Calculated properties

Q: What does HSE give for Ba₂ZnN₂ (I4/mmm)?
A: The magnetic moment is 0.00 μB per formula unit.

Task: estimate the HSE result for FeCoNi₂ (P3̄m1) (remark: another spin order may be lower).
Answer: magnetic moment 6.58 μB per formula unit

Q: What does r2SCAN+rVV10 give for Au₂UTe₆ (C2/m) (remark: the magnetic order is undecided)?
A: The magnetic moment is 2.45 μB per formula unit.

Task: estimate the GGA-PBEsol result for Mg₂ZnWN₄ (Pmn2₁).
Answer: magnetic moment 0.00 μB per formula unit

Q: What does r²SCAN give for Lu₂YSiC (Cmcm)?
A: The magnetic moment is 1.22 μB per formula unit.

Task: estimate the r²SCAN result for La₃AsSe₃ (R3c).
Answer: magnetic moment 0.00 μB per formula unit

Task: estimate the r²SCAN result for Ti₂₀Ge₉Sb₃ (Pm).
Answer: magnetic moment 0.00 μB per formula unit

Task: estimate the GGA-PBEsol result for MnPtAs (F4̄3m).
Answer: magnetic moment 4.00 μB per formula unit

Task: estimate the GGA-PBEsol result for double perovskite Ba₂HoSbO₆ (remark: not the ground state).
Answer: magnetic moment 4.0 μB per formula unit

Q: What does GGA-PBEsol give for La₂RuAl (Fm3̄m)?
A: The magnetic moment is 0.00 μB per formula unit.

Q: What does GGA-PBE give for MgSc3B2O4 (R3m)?
A: The magnetic moment is 0.00 μB per formula unit.

Task: estimate the PBE+U result for KMnSO₄ (Pnma).
Answer: magnetic moment 0.00 μB per formula unit

Task: estimate the r2SCAN+rVV10 result for CsZr12Si12Te8Se4Br (Cmmm).
Answer: magnetic moment 0.00 μB per formula unit

Q: What does r2SCAN+rVV10 give for Ta3Sb2O10F (P1)?
A: The magnetic moment is 0.00 μB per formula unit.

Q: What does r2SCAN+rVV10 give for YCoCl₆ (R3)?
A: The magnetic moment is 0.00 μB per formula unit.

Task: estimate the HSE result for Li₃TaS₄ (Pmn2₁).
Answer: magnetic moment 0.00 μB per formula unit